Computed values

Q: What does DFT (LDA) give for alabandite (manganese(II) sulfide)?
A: The magnetic moment is 3.59 μB/formula unit.

Q: What does r²SCAN+rVV10 give for Cl2HHo (space group P63/mmc) (remark: 4f moments left out)?
A: The total magnetic moment per formula unit is 0.00 μB.